## YRhGe (Cmcm)
r²SCAN results
mean Bader charge (Y): 1.63 e
mean Bader charge (Rh): -0.89 e
mean Bader charge (Ge): -0.74 e